DFT results

With DFT-HSE06, we obtain for MgCd3Zn3Se7 in R3m a computed smallest direct gap of 1.857 eV.
Calculations on Sc2Rh5B2Sb in P4/mbm with DFT-r2SCAN yield an elastic constant (C11) of 331 GPa, an elastic constant (C12) of 122 GPa, an elastic constant (C13) of 153 GPa, an elastic constant (C33) of 336 GPa, an elastic constant (C44) of 96.7 GPa and an elastic constant (C66) of 111 GPa.